{"formula": "ReO3-type ScF3", "case": "(100)-oriented surface, terminated by half a plane of F over ScF2, from the bulk band edges", "xc": "HSE", "surface IP [eV]": 12.20}